Calculated properties

At the r²SCAN level, Ga3Al3O8 (Cm) shows a magnetic moment of 0.00 μB per formula unit.
At the r²SCAN level, intermetallic CoRh2Zn (#225) shows a net moment of 3.89 μB/formula unit.